With PET-OMat-S (machine-learned potential), we obtain for Ga3AlN2P2 (space group P3m1) an elastic tensor component C44 of 45.28 GPa, a Poisson's ratio (Voigt–Reuss–Hill average) of 0.265, a HV (empirical estimate) of 8.264 GPa, a polycrystalline P-wave velocity of 6.362 km/s, a shear sound speed (polycrystalline) of 3.600 km/s and an elastic Debye temperature θD of 472.7 K.
With r2SCAN, we obtain for Ca11Al14O32 (space group C2) a Miller's delta of 0.062 pm/V.
Calculations on Fe3Ge2 (space group R-3m) with r2SCAN yield a bulk modulus K of 123 GPa.
Calculations on CdRh2O4 (space group Fd-3m) with r2SCAN yield an energy above the convex hull of 0.0 meV/atom, an E_coh of 4.38 eV/atom and a density ρ of 7.46 g cm⁻³.
With r²SCAN+rVV10 shifted to the HSE06 gap, we obtain for Rb2PrDyTe4 (space group P2/m) an index of refraction at 589 nm for light polarized perpendicular to the ab-plane of 2.60, a refractive index at 589 nm for light polarized along b of 2.92 and a refractive index for 589 nm light polarised parallel to the a-axis of 2.92.
With r2SCAN, we obtain for CaNi2Al (space group P63/mmc) an absorptive part of the interband relative permittivity at 0.5 eV of 9.7, an absorptive part of the interband relative permittivity at 0.75 eV of 4.7, an absorptive part of the interband relative permittivity at 1 eV of 18, an absorptive part of the interband relative permittivity at 1.25 eV of 17, an absorptive part of the interband relative permittivity at 1.5 eV of 11 and an absorptive part of the interband relative permittivity at 2 eV of 10.
With r2SCAN, we obtain for CaLaZn10 (space group Pmmm) a reflectivity for light of wavelength 450 nm of 65 %, a reflectivity for light of wavelength 550 nm of 61 %, a reflectivity for light of wavelength 633 nm of 61 % and a reflectivity for light of wavelength 650 nm of 61 %.
With r2SCAN, we obtain for RuPt (space group P4/mmm) (+1.8% shear strain between [100] and [001]) a frequency of the lowest Γ-point optical mode (negative values denote imaginary frequencies) of 154.4 cm-1.